* CuPt4 (I4/m): hybrid DFT (HSE06) volume of the unit cell 145.9 Å³, number of atoms in the cell 10
* Ge3Pb3C2 (R3m): DFT (r2SCAN) volume of the unit cell (hexagonal axes) 519.7 Å³, number of atoms in the cell 24
* Sc2OS (P63/mmc): DFT (r2SCAN) volume of the unit cell 113.3 Å³, number of formula units Z 2
* ScSbS3 (P2_1/m): r²SCAN+rVV10 volume of the unit cell 232.5 Å³, number of atoms in the cell 10
* BaAu2In2 (I4/mmm): r²SCAN+SOC volume of the unit cell (Z = 2) 259.9 Å³
* SrAl2B28 (P1): DFT (r2SCAN) volume of the unit cell 503.4 Å³, number of atoms in the cell 62, volume per atom 8.120 Å³
* AcCoNi4 (P-6m2): DFT-PBEsol volume of the unit cell (Z = 1) 85.26 Å³
* Na5Fe3F14 (P2_1/c): r²SCAN+U volume of the unit cell (Z = 2) 557.5 Å³
* B19 WIr (Pmma): DFT (r2SCAN) volume of the unit cell 59.80 Å³, number of formula units Z 2
* HfLuB4 (Pmmm): PET-OMAD-S (machine-learned potential) volume of the unit cell (Z = 1) 61.01 Å³, volume per atom 10.17 Å³
* YAl3O6 (R3): DFT-PBEsol volume of the unit cell (hexagonal axes) 288.2 Å³, number of formula units Z 3, volume per atom 9.606 Å³
* Pd6Ag2Sn (C2/m): DFT (r2SCAN) volume of the unit cell (18 atoms) 287.8 Å³
* Ga7As6Sb (I-4m2): DFT-PBEsol volume of the unit cell 657.5 Å³, number of atoms in the cell 28
* HfNb2 (P-62m): PET-OMat-S (machine-learned potential) volume of the unit cell (6 atoms) 119.1 Å³, volume per atom 19.85 Å³
* rock-salt potassium chloride: DFT-PBE volume of the unit cell 259.9 Å³, number of atoms in the cell 8
* alpha-ThSi2-type lanthanum disilicide: r²SCAN+D4 volume of the unit cell 259.3 Å³, number of atoms in the cell 12
* TaCo2B3 (Pnma): DFT (r2SCAN) volume of the unit cell (Z = 4) 212.2 Å³
* KInOSe (Pmm2): PBE+D3 volume of the unit cell 105.0 Å³, number of formula units Z 1, volume per atom 26.25 Å³
* Na6SnCl8 (Fm-3m): r²SCAN+rVV10 volume of the unit cell 1415 Å³, number of atoms in the cell 60
* MnFe2In3 (P4/mmm): DFT-PBEsol volume of the unit cell (Z = 1) 96.07 Å³
* GeSnO2 (P4mm): DFT (LDA) volume of the unit cell 60.57 Å³, number of atoms in the cell 4, volume per atom 15.14 Å³
* Ba2Y2Te3SeH2 (Fmmm): DFT-PBEsol volume of the unit cell 1158 Å³, number of formula units Z 4
* Ag2ZnSiS4 (Pc): r²SCAN+rVV10 volume of the unit cell (Z = 2) 328.5 Å³, volume per atom 20.53 Å³
* CsCu2CoBr8 (P-1): r²SCAN+U+rVV10 volume of the unit cell 371.9 Å³, number of formula units Z 1